First-principles data

intermetallic Ta6MnSn2 [P-62m] by DFT-r2SCAN => shear modulus 70.6 GPa, Young's modulus 187 GPa, Poisson ratio 0.33, density 14.1 g/cm³, hydrostatic bulk modulus 181 GPa, universal anisotropy index 0.27
NaSnN (sodium tin nitride) [P63mc] by r2SCAN+rVV10 => shear modulus 38.4 GPa, Young's modulus 95.6 GPa, Poisson ratio 0.24, density 5.01 g/cm³, hydrostatic bulk modulus 58.7 GPa, universal anisotropy index 2.1
intermetallic ScMnCo4Al2 [P4/mmm] by DFT-PBEsol => shear modulus 100 GPa, Young's modulus 255 GPa
intermetallic Au2TaAl [P4mm] by DFT-r2SCAN => shear modulus 52.2 GPa, Young's modulus 142 GPa, Poisson ratio 0.36, density 14.9 g/cm³, hydrostatic bulk modulus 165 GPa, universal anisotropy index 0.35